DFT results

Formula, Space group, Theory, Remark, Result
Sc6AlFeO2, Fm-3m, HSE06, another spin order may be lower, total magnetic moment 1.71 μB per formula unit
MgZnBeS3, R3m, r2SCAN+rVV10, -, magnetic moment per formula unit 0.00 μB
K2Ag3FeO4, Ibam, r²SCAN, -, total magnetic moment 0.00 μB per formula unit
MnTaO4, P-1, r2SCAN+rVV10, -, magnetic moment 0.00 μB per formula unit